Calculations on GaAl$_4$InP$_3$Sb$_3$ [Pm, no. 6] with PET-MAD-S 1.6 (machine-learned potential) yield a volume of the conventional unit cell of 305.1 Å³ and a number of formula units Z of 1.
Calculations on La$_4$SnPbGe$_4$ [P4/m, no. 83] with PET-MAD-S 1.6 (machine-learned potential) yield a volume of the conventional unit cell (Z = 1) of 267.1 Å³ and a volume per atom of 26.71 Å³.
With r2SCAN+rVV10, we obtain for TiTeF8 [Pca21] a volume of the conventional unit cell of 585.6 Å³ and a number of formula units Z of 4.
Calculations on Y$_2$Ni$_2$Ga [Immm, no. 71] with DFT (r2SCAN) yield a volume of the conventional unit cell of 183.4 Å³, a number of atoms in the cell of 10 and a volume per atom of 18.34 Å³.
With DFT (PBE), we obtain for Sn$_7$Si [P$\bar{4}$3m, no. 215] a volume of the conventional unit cell of 275.2 Å³ and a number of formula units Z of 1.
With BEEF-vdW, we obtain for Mo3NH3 [R-3m] a volume of the conventional unit cell (hexagonal axes, 42 atoms) of 375.5 Å³.
With PET-OMAD-S+D3(BJ) (machine-learned potential), we obtain for BiPS$_4$ [I$\bar{4}$, no. 82] a volume of the conventional unit cell (12 atoms) of 260.7 Å³.
Calculations on CaCo$_2$P$_2$ [I4/mmm, no. 139] with SevenNet-l3i5 (machine-learned potential) yield a volume of the conventional unit cell of 142.6 Å³ and a number of atoms in the cell of 10.